Simulation summary

LaCuSnS₃ [P2₁/m, no. 11] by CHGNet 0.3.0 (machine-learned potential) -> cell volume V (Z = 2) 297.9 Å³
Y₂Pd₂SiTe [R3m, no. 160] by PBEsol -> cell volume V (hexagonal axes, Z = 3) 393.8 Å³
SmPd2Al3 [P6/mmm] by HSE06 -> cell volume V (Z = 1) 106.9 Å³
Ag₂CdSnSe₃S [Cm, no. 8] by r²SCAN+rVV10 -> cell volume V (16 atoms) 425.8 Å³
In₂Al₃N₄P [I4̄m2, no. 119] by PBEsol -> cell volume V (20 atoms) 273.5 Å³, volume per atom 13.67 Å³
Hf5S4 [I4/m] by vdW-DF2 -> cell volume V 378.5 Å³, number of formula units Z 2
Na₂VO₃ [Cmc2₁, no. 36] by r²SCAN+U -> cell volume V 330.0 Å³, number of formula units Z 4, volume per atom 13.75 Å³
Sc₂In [P6₃/mmc, no. 194] by PET-MAD-S 1.6 (machine-learned potential) -> cell volume V 138.5 Å³, number of atoms in the cell 6
BaAlSnH [P3m1, no. 156] by HSE06 -> cell volume V (4 atoms) 97.23 Å³
Hg₃STeSe [P2₁, no. 4] by Stillinger-Weber (force field) -> cell volume V (Z = 2) 344.9 Å³
GaNbO₄ [F4̄3m, no. 216] by r²SCAN -> cell volume V (24 atoms) 601.9 Å³, volume per atom 25.08 Å³
TiNb₂O₇ [P1, no. 1] by HSE06 -> cell volume V 792.6 Å³, number of formula units Z 6